Compound, Space group, Method, Remark, Result, experiment
amorphous Al56Hf44 oxynitride with 26% N, -, r²SCAN+rVV10, a learned potential made the glass, density 6.572 g/cm³; Young's modulus 159.629 GPa; mean coordination of the cations 5.071; mean bond length 1.982 Å; formation energy -2.893 eV/atom, -
RhTa₂V, "P4/mmm, no. 123", r2SCAN, -, density 13.7 g/cm³, -
O₅Sc₂Ti, "Cm, no. 8", r2SCAN, -, density 3.55 g/cm³; cohesive energy 6.93 eV/atom, -
Ba₃N₃₉Na₆Zr₂₆, "P1, no. 1", r2SCAN, -, density 5.36 g/cm³; states at Fermi level 0.224 per eV per atom, -
amorphous Sb20Se80, -, r²SCAN+rVV10, a learned potential made the glass, density 4.779 g/cm³; formation energy -0.0289 eV/atom, -
Ag₂Al₅Li₃S₁₀, "Pc, no. 7", r²SCANh, -, density 2.82 g/cm³; energy above competing phases 1 meV/atom, -
Br₂Fr₂K₂O, "I4/mmm, no. 139", r2SCAN, -, density 4.481 g/cm³; mean distance to the nearest neighbour 2.947 Å; lattice constant a 5.327 Å; lattice constant c 18.28 Å; mean distance from the Br site to its 9 nearest neighbours 3.698 Å, -
Pb₃Pt₆SbZn₂, "Pm, no. 6", r2SCAN, -, density 14.21 g/cm³; mean distance to the nearest neighbour 2.659 Å; lattice constant a 6.969 Å; lattice constant b 5.539 Å; lattice constant c 6.984 Å; β of the conventional cell 117.6 °, -
HfPt₄TiZr₂, "Cm, no. 8", r2SCAN, -, density 13.48 g/cm³; energy above competing phases 21 meV/atom; cohesive energy 6.78 eV/atom; states at Fermi level 0.44 per eV per atom, -
tantalum tungsten germanium oxide glass (Ta₀.₅₆W₀.₂₅Ge₀.₁₉O₂.₅₃), -, r²SCAN+rVV10, a learned potential made the glass, density 6.37 g/cm³, -
AlO₆PtSr₂, "P-1, no. 2", r2SCAN, -, density 7.11 g/cm³, -
Ir₄P₄S₃Te, "R3, no. 146", HSE06, -, density 9.745 g/cm³; mean distance to the nearest neighbour 2.270 Å; lattice constant a 8.201 Å; lattice constant c 9.799 Å; mean distance from Te to its 4 nearest neighbours 2.481 Å; mean distance from S to its 4 nearest neighbours 2.386 Å, -
Cs₂Cu₂SeTe₇, "P2₁, no. 4", r²SCAN+rVV10, -, density 5.55 g/cm³; energy above competing phases 17 meV/atom; cohesive energy 2.94 eV/atom, -
CrHf₁₄O₃₂Zr, "P1, no. 1", r2SCAN, -, density 9.57 g/cm³; energy above competing phases 28 meV/atom; cohesive energy 7.61 eV/atom, -
Y10CoAl3, P63/mmc, r²SCAN+rVV10, -, density 4.52 g/cm³; energy above competing phases 15 meV/atom; cohesive energy 4.50 eV/atom; states at Fermi level 0.79 per eV per atom, -
AlC₂Hf₄, "Cmcm, no. 63", r²SCAN+rVV10, -, density 11.46 g/cm³; energy above competing phases 70 meV/atom; cohesive energy 7.35 eV/atom; states at Fermi level 0.39 per eV per atom, -
NbNiPd₂, "I4/mmm, no. 139", r2SCAN, -, density 10.60 g/cm³; energy above competing phases 45 meV/atom; cohesive energy 5.16 eV/atom; states at Fermi level 0.45 per eV per atom, -
Sm3Mg2Al, P4/mmm, r2SCAN, -, density 5.33 g/cm³; states at Fermi level 0.60 per eV per atom, -
MnSc3S6, R3, r2SCAN, -, density 3.12 g/cm³, -
ZrAu2Al2, P-3m1, r2SCAN, -, density 9.17 g/cm³; energy above competing phases 138 meV/atom; cohesive energy 4.40 eV/atom; states at Fermi level 0.58 per eV per atom, -
As₆NiRh, "C2/m, no. 12", r2SCAN, -, density 6.79 g/cm³; energy above competing phases 31 meV/atom; cohesive energy 3.74 eV/atom; states at Fermi level 0.39 per eV per atom, -
Cs₂GeSb₂, "Ibam, no. 72", r2SCAN, -, density 4.32 g/cm³; energy above competing phases 28 meV/atom; cohesive energy 2.53 eV/atom, -
BaGa₂Pt₃, "P6/mmm, no. 191", LDA, -, density 13.09 g/cm³; energy above competing phases -54 meV/atom; states at Fermi level 0.31 per eV per atom, -
Si₁₉.₂Al₁₄.₂Ca₅O₅₅.₄N₆.₂ glass, -, r²SCAN+rVV10, a learned potential made the glass, density 2.785 g/cm³; Young's modulus 107.766 GPa; mean coordination of the cations 4.461; mean bond length 1.856 Å; formation energy -2.905 eV/atom, -
rock-salt BP, -, r2SCAN, -, density 3.442 g/cm³; mean distance to the nearest neighbour 2.160 Å; lattice constant a 4.320 Å; mean distance from the B site to its 6 nearest neighbours 2.160 Å, "BP (sphalerite, F-43m): density = 2.89 g/cm³ (300 K, pycnometry)"
TeO2, P212121, r²SCAN+rVV10, -, density 6.08 g/cm³; energy above competing phases -64 meV/atom; cohesive energy 3.85 eV/atom, "TeO2 (P41212): cohesive energy = 241.8 kcal/mol; TeO2 (paratellurite, P41212): density = 6 g/cm³ (293 K)"
BiCa₃P, "Pm-3m, no. 221", r²SCAN+rVV10, -, density 3.83 g/cm³; energy above competing phases 81 meV/atom; cohesive energy 3.69 eV/atom, -
AsFeMg, "P4/nmm, no. 129", PBEsol, -, density 5.73 g/cm³; energy above competing phases 56 meV/atom; states at Fermi level 0.87 per eV per atom, -
CaMg₂Te₃, "Pnma, no. 62", r2SCAN, -, density 3.91 g/cm³; cohesive energy 3.33 eV/atom, -
"Hf–Ge–O glass (31 at.% Hf, 2.3 at.% Ge and 66.7 at.% O)", -, r²SCAN+rVV10, a learned potential made the glass, density 9.00 g/cm³, -
m-O₂Zr, -, r2SCAN, -, density 5.78 g/cm³; energy above competing phases -364 meV/atom; cohesive energy 7.53 eV/atom, "density = 5.89 g/cm³ (monoclinic, 298 K), cohesive energy = 7.562 eV per atom (monoclinic, 0 K)"
Ti3V3Sb2, R32, r2SCAN, -, density 6.84 g/cm³, -